alpha-Sr3(PO4)2 (R-3m, No. 166), at 300 kelvin | DFT-r2SCAN | phononic part of the thermal conductivity 1.8 W m⁻¹ K⁻¹ | lattice thermal conductivity κl in the absence of isotopic disorder 1.8 W m⁻¹ K⁻¹ | isochoric volumetric heat capacity 2.29 MJ/(m³ K)
NbSiO4 (I4_1/amd, No. 141), at 300 kelvin | DFT-r2SCAN | phononic part of the thermal conductivity for heat flow along the crystallographic a axis 18 W m⁻¹ K⁻¹ | phonon thermal conductivity along b 18 W m⁻¹ K⁻¹ | κL,c 28 W m⁻¹ K⁻¹
Ca4Bi2O9 (P-3c1), at 300 K | DFT-r2SCAN | phononic part of the thermal conductivity for heat flow along the crystallographic a axis 6.1 W m⁻¹ K⁻¹ | phonon thermal conductivity along b 6.1 W m⁻¹ K⁻¹ | κL,c 5.2 W m⁻¹ K⁻¹
ZnGeO3 (Pnma, No. 62), at 300 kelvin | DFT-r2SCAN | phononic part of the thermal conductivity 6.9 W m⁻¹ K⁻¹ | lattice thermal conductivity κl in the absence of isotopic disorder 7.0 W m⁻¹ K⁻¹ | phonon thermal conductivity for a grain size of 100 nm 4.9 W m⁻¹ K⁻¹ | phonon thermal diffusivity 2.0 mm²/s | isochoric volumetric heat capacity 3.36 MJ/(m³ K) | specific-heat-weighted anharmonic phonon linewidth in percent of frequency 2.4
Ag2ZrTeO6 (R-3, No. 148), at 300 kelvin | DFT-r2SCAN | phononic part of the thermal conductivity 4.0 W m⁻¹ K⁻¹ | lattice thermal conductivity κl in the absence of isotopic disorder 4.0 W m⁻¹ K⁻¹ | phonon thermal conductivity for a grain size of 100 nm 3.3 W m⁻¹ K⁻¹ | phonon thermal diffusivity 1.5 mm²/s | isochoric volumetric heat capacity 2.71 MJ/(m³ K) | specific-heat-weighted anharmonic phonon linewidth in percent of frequency 2.8
Li2ZrN2 (P-3m1, No. 164), at 300 kelvin | DFT-r2SCAN | phononic part of the thermal conductivity for heat flow along the crystallographic a axis 16 W m⁻¹ K⁻¹ | phonon thermal conductivity along b 16 W m⁻¹ K⁻¹ | κL,c 8.0 W m⁻¹ K⁻¹
Y5Mo2O12 (Pmn21), at 600 K | r2SCAN+U | phononic part of the thermal conductivity 2.5 W m⁻¹ K⁻¹ | lattice thermal conductivity κl in the absence of isotopic disorder 2.5 W m⁻¹ K⁻¹ | phonon thermal conductivity for a grain size of 100 nm 2.0 W m⁻¹ K⁻¹ | phonon thermal diffusivity 0.84 mm²/s | isochoric volumetric heat capacity 2.92 MJ/(m³ K) | specific-heat-weighted anharmonic phonon linewidth in percent of frequency 5.7
PbUO4 (Pbcm, No. 57), at 300 kelvin | DFT-r2SCAN | phononic part of the thermal conductivity for heat flow along the crystallographic a axis 0.93 W m⁻¹ K⁻¹ | phonon thermal conductivity along b 1.9 W m⁻¹ K⁻¹ | κL,c 1.9 W m⁻¹ K⁻¹
Mn3V2O8 (Cmce, No. 64), at 300 kelvin | r2SCAN+U | phononic part of the thermal conductivity 4.1 W m⁻¹ K⁻¹ | lattice thermal conductivity κl in the absence of isotopic disorder 4.1 W m⁻¹ K⁻¹ | phonon thermal conductivity for a grain size of 100 nm 2.8 W m⁻¹ K⁻¹ | phonon thermal diffusivity 1.5 mm²/s | isochoric volumetric heat capacity 2.66 MJ/(m³ K) | specific-heat-weighted anharmonic phonon linewidth in percent of frequency 2.8
ZnPtF6 (R-3, No. 148), at 600 kelvin | DFT-r2SCAN | phononic part of the thermal conductivity 3.3 W m⁻¹ K⁻¹ | lattice thermal conductivity κl in the absence of isotopic disorder 3.3 W m⁻¹ K⁻¹ | phonon thermal conductivity for a grain size of 100 nm 2.9 W m⁻¹ K⁻¹ | phonon thermal diffusivity 1.0 mm²/s | isochoric volumetric heat capacity 3.19 MJ/(m³ K) | specific-heat-weighted anharmonic phonon linewidth in percent of frequency 6.3
YFeO4 (I4_1/amd, No. 141), at 600 kelvin | r2SCAN+U | phononic part of the thermal conductivity 3.9 W m⁻¹ K⁻¹ | lattice thermal conductivity κl in the absence of isotopic disorder 3.9 W m⁻¹ K⁻¹ | phonon thermal conductivity for a grain size of 100 nm 3.3 W m⁻¹ K⁻¹ | phonon thermal diffusivity 1.3 mm²/s | isochoric volumetric heat capacity 2.91 MJ/(m³ K) | specific-heat-weighted anharmonic phonon linewidth in percent of frequency 4.9
alpha-P3N5 (C2/c, No. 15), at 300 kelvin | DFT-r2SCAN | phononic part of the thermal conductivity for heat flow along the crystallographic a axis 13 W m⁻¹ K⁻¹ | phonon thermal conductivity along b 7.9 W m⁻¹ K⁻¹ | κL,c 12 W m⁻¹ K⁻¹